Formula  Space group  Theory  Result
orthorhombic Ag2CrO4  -  r2SCAN  volume of the unit cell (28 atoms) 383.0 Å³
CaPbWO6  P312  r²SCAN+rVV10  cell volume 123.7 Å³; number of atoms in the cell 9
Bi14MoO24  P1  r²SCANh  cell volume 664.2 Å³; number of formula units Z 1
Ni2Ge  P63/mmc  HSE12+SOC  cell volume V (6 atoms) 68.20 Å³
INa4Sb  I41/amd  r²SCAN+rVV10  unit cell volume 810.2 Å³; number of atoms in the cell 24
In3Pd2  P-3m1  r²SCANh  unit cell volume (Z = 1) 99.25 Å³; volume per atom 19.85 Å³
HfO6SiTa  Imm2  r2SCAN  cell volume V (18 atoms) 173.9 Å³; volume per atom 9.663 Å³
CuNi2Pb  Fm-3m  r2SCAN  volume of the unit cell 219.6 Å³; number of atoms in the cell 16; volume per atom 13.73 Å³
Zn2SeCl2  P-3m1  SevenNet-0+D3(BJ) (machine-learned potential)  cell volume 101.7 Å³; number of atoms in the cell 5; volume per atom 20.34 Å³
B1 NZr  -  r2SCAN  volume of the unit cell 96.55 Å³; number of atoms in the cell 8; volume per atom 12.07 Å³
BrCl4Cs2ITe  I4mm  PBEsol  unit cell volume 623.3 Å³; number of atoms in the cell 18
Mg6B2N  P-6m2  r2SCAN  volume of the unit cell (Z = 2) 278.5 Å³